DFT results

Task: estimate the r2SCAN meta-GGA result for InAgPt2 (space group P4/mmm).
Answer: N(EF) including spin-orbit coupling 0.26 per eV per atom

Q: What does r2SCAN meta-GGA give for Au2Pd2Sr3Ge4 (space group Immm)?
A: The ε1 at 633 nm is -5.6 and the Im(ε) at 633 nm is 10.

Task: estimate the r2SCAN meta-GGA result for AlPd8Ge2 (space group Immm).
Answer: unscreened intraband plasma energy 4.71 eV, smallest principal value of unscreened ħω_p 4.27 eV, −Re(ε)/Im(ε) at a wavelength of 633 nm 0.30, solar absorptance at zero transmittance 36 %, light transmittance τv of a 10 nm layer 23 % and bandwidth of hyperbolic dispersion 0.00 eV

Task: estimate the r²SCAN+rVV10 and r²SCAN result for copper tungsten selenide (Cu2WSe4) (space group I-42m).
Answer: elastic constant C11 97.0 GPa, elastic constant C12 14.8 GPa, elastic constant C13 12.4 GPa, elastic constant C33 29.8 GPa, elastic constant C44 12.5 GPa and elastic constant C66 22.9 GPa